First-principles data

## Mg3Pt7 intermetallic (C2/m, no. 12)
SevenNet-0 (machine-learned potential) results
unit-cell volume (20 atoms): 314.0 Å³

## indium selenide In4Se3 (Pnnm, no. 58)
r2SCAN+rVV10 results
unit-cell volume: 775.9 Å³
number of atoms in the cell: 28
volume per atom: 27.71 Å³

## Ir4NiPd4 (Imm2)
HSE06 results
unit-cell volume (18 atoms): 250.8 Å³
volume per atom: 13.94 Å³

## cobalt manganese nitride Co2MnN3 (I-4m2, no. 119)
r²SCAN results
unit-cell volume: 120.2 Å³
number of atoms in the cell: 12

## Zr2As3Se (P4mm)
PBEsol results
unit-cell volume (6 atoms): 113.5 Å³

## Rb2NpSi3O9 (P6_3/m, no. 176)
r2SCAN+U results
unit-cell volume: 476.1 Å³
number of formula units Z: 2

## titanium tungsten carbide TiWC (I-4m2, no. 119)
PW91 results
unit-cell volume: 156.5 Å³
number of atoms in the cell: 12
volume per atom: 13.05 Å³

## Hf5Mn4Cu intermetallic (P4/mmm, no. 123)
LDA results
unit-cell volume (Z = 1): 149.4 Å³

## lithium beryllium iodide Li3Be2I7 (C2/m, no. 12)
r2SCAN+rVV10 results
unit-cell volume: 1475 Å³
number of formula units Z: 4

## Ba2GeI6 (R-3m, no. 166)
rVV10 results
unit-cell volume (hexagonal axes): 1228 Å³
number of formula units Z: 3

## SnClF (Pnma, no. 62)
r2SCAN+rVV10 results
unit-cell volume: 248.5 Å³
number of formula units Z: 4

## Zr2Pt9Cu (P4/mmm)
r²SCAN results
unit-cell volume: 187.9 Å³
number of formula units Z: 1
volume per atom: 15.66 Å³

## strontium iron oxide Sr2Fe3O5 (Cmmm, no. 65)
HSE06 results
unit-cell volume (20 atoms): 281.1 Å³

## Ba3HfTi2O9 (Amm2)
r²SCAN results
unit-cell volume (30 atoms): 407.4 Å³

## barium tin phosphide BaSn2P2 (R-3m, no. 166)
r²SCAN results
unit-cell volume (hexagonal axes, 15 atoms): 418.1 Å³
volume per atom: 27.87 Å³

## InGaSb2O8 (P-1, no. 2)
LDA results
unit-cell volume (12 atoms): 138.8 Å³
volume per atom: 11.57 Å³

## sodium platinum selenide Na2PtSe2 (Cmc2_1, no. 36)
optB86b-vdW results
unit-cell volume: 449.6 Å³
number of formula units Z: 4
volume per atom: 22.48 Å³

## β-BiI
r2SCAN+rVV10 results
unit-cell volume (16 atoms): 641.9 Å³

## Ge7Si3 (Imm2)
PBE results
unit-cell volume: 456.0 Å³
number of formula units Z: 2

## Sc2GaAl3N6 (Cm)
PET-MAD-S 1.6+D3(BJ) (machine-learned potential) results
unit-cell volume: 225.1 Å³
number of formula units Z: 2

## niobium titanium ruthenium oxide NbTiRu2O8 (P2/m, no. 10)
PET-MAD-S 1.6 (machine-learned potential) results
unit-cell volume (12 atoms): 129.8 Å³
volume per atom: 10.82 Å³

## Co2O(SO4) (I4_1/amd, no. 141)
r2SCAN+U results
unit-cell volume: 362.6 Å³
number of atoms in the cell: 32

## indium gallium aluminum antimonide InGa3AlSb5 (Imm2, no. 44)
PBEsol results
unit-cell volume (20 atoms): 596.7 Å³

## CaLaAuIn (F-43m)
SOGGA results
unit-cell volume (Z = 4): 418.8 Å³

## strontium titanium ruthenium oxide Sr2TiRuO6 (P4/mmm, no. 123)
r²SCAN results
unit-cell volume (10 atoms): 121.0 Å³

## Cs2ZrAg2Po4 (C222, no. 21)
r2SCAN+rVV10 results
unit-cell volume (Z = 2): 687.8 Å³
volume per atom: 38.21 Å³

## rubidium cerium manganese oxide Rb2CeMnO4 (P2/m, no. 10)
r2SCAN+U results
unit-cell volume: 132.6 Å³
number of atoms in the cell: 8

## Mg2Cd3Se5 (R-3m)
optB88-vdW results
unit-cell volume (hexagonal axes): 673.3 Å³
number of formula units Z: 3
volume per atom: 22.44 Å³

## Y3NiCu2Al3 intermetallic (P-62m, no. 189)
PBEsol results
unit-cell volume: 164.2 Å³
number of atoms in the cell: 9
volume per atom: 18.24 Å³

## B6P (R-3m)
PBEsol results
unit-cell volume (hexagonal axes): 364.2 Å³
number of atoms in the cell: 42
volume per atom: 8.671 Å³

## Ta7Ir intermetallic (Pm-3, no. 200)
OFR2 results
unit-cell volume: 139.4 Å³
number of atoms in the cell: 8
volume per atom: 17.43 Å³

## Rb6Sn2O7 (P21)
r²SCAN results
unit-cell volume (30 atoms): 681.0 Å³
volume per atom: 22.70 Å³